At the r2SCAN+rVV10 level, amorphous Zr36Hf35La29 oxide (remark: a learned potential made the glass; this method failed its lab check; its conductivities tend to be low) shows a Allen-Feldman thermal conductivity (600 K) of 0.929 W/(m K).

At the r2SCAN level, Zn<sub>4</sub>AsNBr<sub>2</sub> [I-4, No. 82] shows an electron density of states mass of 0.17 m_e, an effective density of conduction states at 300 K of 1.8e+18 per cm³, a distance to the next conduction band of 1.51 eV, a hole mass of 0.89 m_e, a hole density of states mass of 3.9 m_e and an effective density of valence states at 300 K of 2e+20 per cm³.